First-principles data

Compound  Symmetry  Theory  Remark  Result
MnRhSb  F-43m  PBEsol+SOC  -  magnetic moment per formula unit 3.35 μB
SnMoO3  P21/c  r2SCAN+rVV10  -  total magnetic moment per formula unit 0.00 Bohr magnetons
TbRh3B2  P6/mmm  DFT-r2SCAN  4f moments left out  total magnetic moment 0.00 μB per formula unit
CaIn2I8  C2/m  r2SCAN+rVV10  -  total magnetic moment per formula unit 0.00 μB
SrTi(BO3)2  R-3  DFT-HSE06  -  net moment per formula unit 0.00 μB
Zn5Fe2O8  R3m  r2SCAN+U  -  net moment per formula unit 0.00 μB
DyNiIn2  Cmcm  TM  another spin order may be lower  magnetic moment 4.83 μB/formula unit
MnCu4Sn  F-43m  DFT-r2SCAN  -  total magnetic moment 0.00 μB/formula unit
GaVO3  P63/mmc  r2SCAN+U  the magnetic order is undecided  total magnetic moment per formula unit 2.0 μB
ReFe3Si2  P-3m1  DFT-r2SCAN  -  magnetic moment per formula unit 0.00 μB
FePt5  P4/mmm  DFT-PBEsol  -  total magnetic moment 3.33 μB per formula unit
ScAg4  I4/m  DFT-r2SCAN  -  total magnetic moment 0.00 μB/formula unit